Calculated properties

Within r²SCAN, Bi6GaNb3O18 [P1] is found to have a Pugh's ratio B/G of 1.59, a longitudinal sound velocity of 4.11 km s⁻¹, a transverse sound velocity of 2.40 km s⁻¹, an average acoustic velocity of 2.66 km s⁻¹, a characteristic Debye temperature Θ of 332 K and an amorphous limit of the lattice thermal conductivity of 0.87 W/(m K).

CdZn4Te5 [P3m1] was studied in r²SCAN+rVV10, where its Pugh's ratio B/G equals 2.32, its longitudinal sound velocity equals 3.69 km s⁻¹, its transverse sound velocity equals 1.93 km s⁻¹, its average acoustic velocity equals 2.16 km s⁻¹, its characteristic Debye temperature Θ equals 208 K and its amorphous limit of the lattice thermal conductivity equals 0.44 W/(m K).

Within r²SCAN, Y3Zn9Si2 [Immm] (remark: metallic, and in good metals electrons carry most of the heat) is found to have a Pugh's ratio B/G of 1.50, a longitudinal sound velocity of 5.15 km s⁻¹, a transverse sound velocity of 3.06 km s⁻¹, an average acoustic velocity of 3.39 km s⁻¹, a characteristic Debye temperature Θ of 390 K and an amorphous limit of the lattice thermal conductivity of 0.94 W/(m K).

GeO2 [I-4m2] was studied in r²SCAN, where its Pugh's ratio B/G equals 1.50, its longitudinal sound velocity equals 3.92 km s⁻¹, its transverse sound velocity equals 2.33 km s⁻¹, its average acoustic velocity equals 2.58 km s⁻¹, its characteristic Debye temperature Θ equals 298 K and its amorphous limit of the lattice thermal conductivity equals 0.72 W/(m K). Measurements on GeO2 (amorphous) find a longitudinal speed of sound of 3.61 km/s (290 K) and a transverse speed of sound of 2.21 km/s (290 K). Measurements on GeO2 (tetragonal, P42/mnm) find a Debye temperature of 870 K.

BiCuTe2 [Pnma] was studied in r²SCAN+rVV10, where its Pugh's ratio B/G equals 2.19, its longitudinal sound velocity equals 3.01 km s⁻¹, its transverse sound velocity equals 1.60 km s⁻¹, its average acoustic velocity equals 1.79 km s⁻¹, its characteristic Debye temperature Θ equals 172 K and its amorphous limit of the lattice thermal conductivity equals 0.36 W/(m K).

Within r²SCAN, CaMg2(PO4)2 [P-3] is found to have a Pugh's ratio B/G of 2.77, a longitudinal sound velocity of 7.09 km s⁻¹, a transverse sound velocity of 3.50 km s⁻¹, an average acoustic velocity of 3.93 km s⁻¹, a characteristic Debye temperature Θ of 493 K and an amorphous limit of the lattice thermal conductivity of 1.4 W/(m K).

LaRh6Sb4 [P-6m2] was studied in r²SCAN (remark: metallic, and in good metals electrons carry most of the heat), where its Pugh's ratio B/G equals 3.23, its longitudinal sound velocity equals 4.76 km s⁻¹, its transverse sound velocity equals 2.23 km s⁻¹, its average acoustic velocity equals 2.51 km s⁻¹, its characteristic Debye temperature Θ equals 282 K and its amorphous limit of the lattice thermal conductivity equals 0.73 W/(m K).

NiTiS2 [Pnma] was studied in r²SCAN, where its Pugh's ratio B/G equals 1.63, its longitudinal sound velocity equals 6.53 km s⁻¹, its transverse sound velocity equals 3.80 km s⁻¹, its average acoustic velocity equals 4.21 km s⁻¹, its characteristic Debye temperature Θ equals 505 K and its amorphous limit of the lattice thermal conductivity equals 1.3 W/(m K).

Within r²SCAN, Nb4AgAu5 [P4/mmm] (remark: metallic, and in good metals electrons carry most of the heat) is found to have a Pugh's ratio B/G of 2.86, a longitudinal sound velocity of 4.26 km s⁻¹, a transverse sound velocity of 2.08 km s⁻¹, an average acoustic velocity of 2.34 km s⁻¹, a characteristic Debye temperature Θ of 268 K and an amorphous limit of the lattice thermal conductivity of 0.70 W/(m K).

Within r²SCAN, La3Au2Si4 [C2/m] (remark: metallic, and in good metals electrons carry most of the heat) is found to have a Pugh's ratio B/G of 1.67, a longitudinal sound velocity of 4.79 km s⁻¹, a transverse sound velocity of 2.77 km s⁻¹, an average acoustic velocity of 3.07 km s⁻¹, a characteristic Debye temperature Θ of 322 K and an amorphous limit of the lattice thermal conductivity of 0.71 W/(m K).

Ba5Ga3Al2Sn [P-6m2] was studied in r²SCAN (remark: metallic, and in good metals electrons carry most of the heat), where its Pugh's ratio B/G equals 1.48, its longitudinal sound velocity equals 3.40 km s⁻¹, its transverse sound velocity equals 2.03 km s⁻¹, its average acoustic velocity equals 2.25 km s⁻¹, its characteristic Debye temperature Θ equals 209 K and its amorphous limit of the lattice thermal conductivity equals 0.41 W/(m K).

Within r²SCAN, Ca2SeS [P4/nmm] is found to have a Pugh's ratio B/G of 1.43, a longitudinal sound velocity of 5.80 km s⁻¹, a transverse sound velocity of 3.49 km s⁻¹, an average acoustic velocity of 3.86 km s⁻¹, a characteristic Debye temperature Θ of 395 K and an amorphous limit of the lattice thermal conductivity of 0.84 W/(m K).

LaSeS [P4/nmm] was studied in r²SCAN (remark: metallic, and in good metals electrons carry most of the heat), where its Pugh's ratio B/G equals 2.09, its longitudinal sound velocity equals 4.74 km s⁻¹, its transverse sound velocity equals 2.56 km s⁻¹, its average acoustic velocity equals 2.86 km s⁻¹, its characteristic Debye temperature Θ equals 294 K and its amorphous limit of the lattice thermal conductivity equals 0.66 W/(m K).

CrSn(SO4)2 [C2/m] was studied in r²SCAN+U, where its Pugh's ratio B/G equals 3.04, its longitudinal sound velocity equals 4.84 km s⁻¹, its transverse sound velocity equals 2.31 km s⁻¹, its average acoustic velocity equals 2.60 km s⁻¹, its characteristic Debye temperature Θ equals 325 K and its amorphous limit of the lattice thermal conductivity equals 0.93 W/(m K).

Hf4Al11Si [Pmmm] was studied in r²SCAN (remark: metallic, and in good metals electrons carry most of the heat), where its Pugh's ratio B/G equals 1.35, its longitudinal sound velocity equals 5.95 km s⁻¹, its transverse sound velocity equals 3.63 km s⁻¹, its average acoustic velocity equals 4.01 km s⁻¹, its characteristic Debye temperature Θ equals 467 K and its amorphous limit of the lattice thermal conductivity equals 1.1 W/(m K).

Within r²SCAN+rVV10, CuSbS3 [R-3] is found to have a Pugh's ratio B/G of 1.99, a longitudinal sound velocity of 4.07 km s⁻¹, a transverse sound velocity of 2.23 km s⁻¹, an average acoustic velocity of 2.49 km s⁻¹, a characteristic Debye temperature Θ of 270 K and an amorphous limit of the lattice thermal conductivity of 0.63 W/(m K).